Compound; Space group; Functional; Remark; Result
trigonal Al3P2As; P3m1, trigonal; PBE; -; "unit cell volume (12 atoms) 260.6 Å³; volume per atom 21.72 Å³"
monoclinic SrPb5Te6; C2/m, monoclinic; PBEsol; -; unit cell volume (Z = 2) 815.6 Å³
CrF3; R-3c; CHGNet 0.3.0 (machine-learned potential); -; "unit cell volume (hexagonal axes) 302.0 Å³; number of atoms in the cell 24"
chalcopyrite silver aluminium selenide; -; PBE+D3(BJ); -; unit cell volume (16 atoms) 391.2 Å³
trigonal Hf3S5Te; P31m, trigonal; r²SCAN+D3(BJ); -; "unit cell volume 218.1 Å³; number of atoms in the cell 9"
orthorhombic Na2AgBi; Cmcm, orthorhombic; r²SCAN+rVV10; -; unit cell volume (16 atoms) 428.5 Å³
orthorhombic Zr9Ta3Pd32Al14; Cmm2, orthorhombic; r2SCAN; -; "unit cell volume (116 atoms) 1843 Å³; volume per atom 15.89 Å³"
triclinic Ac6NiI10; P-1, triclinic; r²SCAN+rVV10; -; unit cell volume (Z = 1) 770.4 Å³
orthorhombic MgCdSn2O4; Pmm2, orthorhombic; rev-vdW-DF2; -; "unit cell volume 137.5 Å³; number of formula units Z 1"
AgAlCl4; I-4; r2SCAN; -; unit cell volume (12 atoms) 341.8 Å³
tetragonal oxygen; P4_2/mnm, tetragonal; SevenNet-0+D3(BJ) (machine-learned potential); doubtful: it relaxed to a cell whose proportions differ from the given one's by over 8%; unit cell volume (4 atoms) 79.67 Å³
tetragonal ZnCdO2; P-4m2, tetragonal; SevenNet-0 (machine-learned potential); -; "unit cell volume 58.34 Å³; number of formula units Z 1"
rhombohedral Ga3AlAs4; R3m, rhombohedral; PBE0; -; unit cell volume (hexagonal axes, 24 atoms) 549.2 Å³
orthorhombic SrInP; Pnma, orthorhombic; r²SCAN+rVV10; -; "unit cell volume 328.4 Å³; number of atoms in the cell 12; volume per atom 27.37 Å³"
trigonal LiTiTe2; P-3m1, trigonal; r²SCAN+rVV10; -; "unit cell volume 93.76 Å³; number of atoms in the cell 4; volume per atom 23.44 Å³"
orthorhombic Na3NbSe2Te2; Fmm2, orthorhombic; PBEsol; -; unit cell volume (Z = 4) 897.3 Å³
monoclinic K3NaTh2O6; C2/c, monoclinic; r2SCAN; -; unit cell volume (48 atoms) 853.4 Å³
weberite-type La3NbO7; Pnma, orthorhombic; HSE06; -; "unit cell volume 665.3 Å³; number of formula units Z 4"
tetragonal YCuO2; P4/nmm, tetragonal; r2SCAN; -; "unit cell volume 99.92 Å³; number of atoms in the cell 8"
cubic Rh2NiAl; Fm-3m, cubic; r2SCAN; -; "unit cell volume 206.1 Å³; number of formula units Z 4"
orthorhombic dichromium phosphide; Pnma, orthorhombic; PET-OMat-S (machine-learned potential); -; "unit cell volume 142.7 Å³; number of formula units Z 4"
Sb2Te3; R-3m; MACE-MPA-0+D3(BJ) (machine-learned potential); -; "unit cell volume (hexagonal axes, 15 atoms) 472.9 Å³; volume per atom 31.53 Å³"
CsBi2F7; Cmmm; SevenNet-0 (machine-learned potential); -; unit cell volume (20 atoms) 406.1 Å³
tetragonal NaCdSi; P4/nmm, tetragonal; LDA; -; "unit cell volume 129.3 Å³; number of formula units Z 2"
orthorhombic Mn3Al2Ge; Cmmm, orthorhombic; r2SCAN; -; "unit cell volume 166.6 Å³; number of atoms in the cell 12"
TlPSSe2; Immm; HSE06; -; unit cell volume (20 atoms) 585.9 Å³
hexagonal barium selenide; P6_3/mmc, hexagonal; HSE06; -; "unit cell volume 177.0 Å³; number of formula units Z 2"
tetragonal Ca3AsBrCl2; P4/mmm, tetragonal; HSE06; -; "unit cell volume 198.0 Å³; number of atoms in the cell 7"
orthorhombic Ga2SbAs; Cmmm, orthorhombic; r2SCAN; doubtful: two programs disagree under PBEsol; unit cell volume (16 atoms) 434.2 Å³
monoclinic Fe5Ni2; C2/m, monoclinic; PET-OMat-S (machine-learned potential); -; unit cell volume (14 atoms) 160.7 Å³
rhombohedral NiAgSn6; R-3, rhombohedral; PBEsol; -; unit cell volume (hexagonal axes, Z = 3) 564.7 Å³
orthorhombic TaMoN2; Imm2, orthorhombic; PBEsol; -; unit cell volume (16 atoms) 163.5 Å³